{"compound": "MnP-type rhodium monoarsenide", "method": "r²SCAN", "ΔE_f [eV per atom]": -0.5}
{"compound": "ReCl₂F₆", "space_group": "Pc, No. 7", "method": "r2SCAN+rVV10", "ΔE_f [eV per atom]": -1.9}
{"compound": "Pd2CuAg", "space_group": "R-3m", "method": "r²SCAN", "ΔE_f [eV per atom]": -0.1}
{"compound": "AgNi₄Sn", "space_group": "F4̄3m, No. 216", "method": "SevenNet-l3i5 (machine-learned potential)", "ΔE_f [eV per atom]": -0.1}